Calculated properties

Task: estimate the r²SCAN+U result for Mn<sub>4</sub>Si<sub>5</sub>O<sub>15</sub> in P-1.
Answer: electron occupation of the 3d subshell per manganese atom 5.0, occupied Mn 3d band center relative to the valence band maximum -3.07 eV, electron occupation of the 3p subshell per silicon atom 0.9, occupied Si 3p band center relative to the valence band maximum -5.72 eV, electron occupation of the 2p subshell per oxygen atom 5.2 and occupied O 2p band center relative to the valence band maximum -4.05 eV

Task: estimate the r²SCAN+rVV10 result for GaSF in Pnnm.
Answer: electron occupation of the 4s subshell per gallium atom 0.8, occupied Ga 4s band center relative to the valence band maximum -6.32 eV, electron occupation of the 4p subshell per gallium atom 1.2, occupied Ga 4p band center relative to the valence band maximum -4.14 eV, electron occupation of the 3p subshell per sulfur atom 4.4 and occupied S 3p band center relative to the valence band maximum -1.96 eV

Q: What does r2SCAN meta-GGA give for BaHfPt in P4/nmm?
A: The electron occupation of the 5p subshell per barium atom is 6.0, the barium 5p band centre (filled states only, Fermi level at zero) is -14.07 eV, the electron occupation of the 5d subshell per hafnium atom is 3.2, the hafnium 5d band centre (filled states only, Fermi level at zero) is -2.35 eV, the electron occupation of the 5d subshell per platinum atom is 8.9 and the platinum 5d band centre (filled states only, Fermi level at zero) is -3.95 eV.

Q: What does r²SCAN+rVV10 give for La<sub>4</sub>IrPTe<sub>2</sub> in P2/m?
A: The electron occupation of the 5d subshell per lanthanum atom is 2.0, the electron occupation of the 4f subshell per lanthanum atom is 0.2, the lanthanum 4f band centre (filled states only, Fermi level at zero) is -2.35 eV, the electron occupation of the 5d subshell per iridium atom is 8.0, the iridium 5d band centre (filled states only, Fermi level at zero) is -2.73 eV and the electron occupation of the 3p subshell per phosphorus atom is 3.8.